Compound, Space group, System, Method, Result
Al₃Nb₁₂Ta, Pmmm, -, r²SCAN, field gradient Vzz (Ta) 6.04 ×10²¹ V/m²; field gradient's asymmetry (Ta) 0.12; quadrupole coupling size (Ta) 463 MHz; highest NQR line (Ta) 99.1 MHz
AgIr₇, P4/mmm, -0.5% biaxial strain in the (110) plane, WC, density of states within about 0.2 eV of the Fermi level 0.871 states/eV per atom